Calculated properties

NbNi3Ga2 intermetallic (space group P4/mmm) was studied in r²SCAN, where its mean imaginary dielectric constant ε₂ due to interband transitions at wavelengths of 800 to 2500 nm equals 22.

Ba2ZnSi (barium zinc silicide) (space group P21/m) was studied in r²SCAN, where its mean imaginary dielectric constant ε₂ due to interband transitions at wavelengths of 800 to 2500 nm equals 16.

Y2ZnBi4 intermetallic (space group P-4m2) was studied in r2SCAN+rVV10, where its mean imaginary dielectric constant ε₂ due to interband transitions at wavelengths of 800 to 2500 nm equals 21.

Within r²SCAN, CaGa2 intermetallic (space group Imma) is found to have a mean imaginary dielectric constant ε₂ due to interband transitions at wavelengths of 800 to 2500 nm of 27.

Pt2RhGa intermetallic (space group Fmmm) was studied in r²SCAN, where its mean imaginary dielectric constant ε₂ due to interband transitions at wavelengths of 800 to 2500 nm equals 57.

Within r²SCAN, CaLaPd2P2 (calcium lanthanum palladium phosphide) (space group P63/mmc) is found to have a mean imaginary dielectric constant ε₂ due to interband transitions at wavelengths of 800 to 2500 nm of 14.

Rh2Ir3Cu intermetallic (space group C2/c) was studied in r²SCAN, where its mean imaginary dielectric constant ε₂ due to interband transitions at wavelengths of 800 to 2500 nm equals 117.

Ta2PtTe6 (tantalum platinum telluride) (space group C2/m) was studied in r2SCAN+rVV10, where its mean imaginary dielectric constant ε₂ due to interband transitions at wavelengths of 800 to 2500 nm equals 17.

Within r²SCAN, LiLaPdGe2 (lithium lanthanum palladium germanide) (space group I-4m2) is found to have a mean imaginary dielectric constant ε₂ due to interband transitions at wavelengths of 800 to 2500 nm of 20.

NbPd14Sb (niobium palladium antimonide) (space group P4/mmm) was studied in r²SCAN, where its mean imaginary dielectric constant ε₂ due to interband transitions at wavelengths of 800 to 2500 nm equals 58.

Within r²SCAN, PrMgSi2 (praseodymium magnesium silicide) (space group I41/amd) is found to have a mean imaginary dielectric constant ε₂ due to interband transitions at wavelengths of 800 to 2500 nm of 30.

Within r²SCAN, VRuRhGa intermetallic (space group P4mm) is found to have a mean imaginary dielectric constant ε₂ due to interband transitions at wavelengths of 800 to 2500 nm of 28.

Within r²SCAN, Sc6Sn2O (scandium tin oxide) (space group P-3m1) is found to have a mean imaginary dielectric constant ε₂ due to interband transitions at wavelengths of 800 to 2500 nm of 21.

IrAu5Zn6 intermetallic (space group C2/m) was studied in r²SCAN, where its mean imaginary dielectric constant ε₂ due to interband transitions at wavelengths of 800 to 2500 nm equals 51.

Ca2Rh2Bi (space group C2/c) was studied in r²SCAN, where its mean imaginary dielectric constant ε₂ due to interband transitions at wavelengths of 800 to 2500 nm equals 29.

Ba2PtBi2 intermetallic (space group C2/m) was studied in r2SCAN+rVV10, where its mean imaginary dielectric constant ε₂ due to interband transitions at wavelengths of 800 to 2500 nm equals 16.

CN3O3Sc8 (space group R-3m) was studied in r²SCAN, where its mean imaginary dielectric constant ε₂ due to interband transitions at wavelengths of 800 to 2500 nm equals 11.

Within r²SCAN, Ga3Ge2RhScY2 (space group Amm2) is found to have a mean imaginary dielectric constant ε₂ due to interband transitions at wavelengths of 800 to 2500 nm of 16.